DFT results

According to r2SCAN+U, Ti6Nb17WO36 (P1) has a volume of the unit cell (Z = 1) of 784.8 Å³. At the r2SCAN+rVV10 level, Pd (Fm-3m) shows a volume of the unit cell of 59.25 Å³ and a number of atoms in the cell of 4. At the r²SCAN level, SiHS (I41) shows a volume of the unit cell of 540.5 Å³ and a number of atoms in the cell of 24. At the r²SCAN level, Y2Mg2Nb3B12 (R3m) shows a volume of the unit cell (hexagonal axes, 57 atoms) of 612.2 Å³. According to GGA-PBEsol, Co2WSi2 (Fmmm) has a volume of the unit cell (Z = 4) of 241.6 Å³. According to r2SCAN+rVV10, FeIBr (P2221) has a volume of the unit cell of 196.7 Å³ and a number of atoms in the cell of 6. According to GFN1-xTB (tight binding), Ga2AlAs2P (Cm) has a volume of the unit cell of 545.1 Å³ and a number of atoms in the cell of 24. At the BLYP level, NbAs (I41md) shows a volume of the unit cell of 150.8 Å³ and a number of formula units Z of 4. According to RPBE, zinc-blende ZnS (F-43m) has a volume of the unit cell (8 atoms) of 167.2 Å³ and a volume per atom of 20.90 Å³. At the r2SCAN+D3(BJ) level, C6F6 (P21/c) shows a volume of the unit cell of 284.8 Å³, a number of formula units Z of 2 and a volume per atom of 11.87 Å³. According to r2SCAN+rVV10, BiSn2Se2I3 (C2/m) has a volume of the unit cell of 1099 Å³, a number of formula units Z of 4 and a volume per atom of 34.34 Å³. According to GGA-PBEsol, Ag4Si3 (I4mm) has a volume of the unit cell of 222.3 Å³, a number of formula units Z of 2 and a volume per atom of 15.88 Å³. At the PBE+D3(BJ) level, Re2S3Se (P3m1) shows a volume of the unit cell of 103.5 Å³ and a number of formula units Z of 1. According to HSEsol, CsPb30Se30Br (R-3) has a volume of the unit cell (hexagonal axes, Z = 3) of 5353 Å³ and a volume per atom of 28.78 Å³. At the GGA-PBEsol level, AuInSe2 (P3m1) shows a volume of the unit cell of 110.1 Å³ and a number of formula units Z of 1. At the HSE level, La13Bi11O24Se12 (Amm2) shows a volume of the unit cell of 2334 Å³ and a number of formula units Z of 2.